First-principles data

Fe₄ZnAl₅ (P4/m, #83); DFT-r2SCAN; volume per atom: 12.8 Å3/atom
Ru₂IrNi₂Al₅ (P4mm, #99); PET-OMat-S (machine-learned potential); volume per atom: 13.0 Å3/atom